formula, symmetry, system, experiment, method, Curie temperature TC from force-theorem exchange parameters [K]
Co6RhPd, P-6m2, transition: Curie, -, "PBE force theorem, Monte Carlo", 1288
Heusler MnCo₂Si, Fm-3m, transition: Curie, Curie temperature = 985 K, "PBE force theorem, Monte Carlo", 1047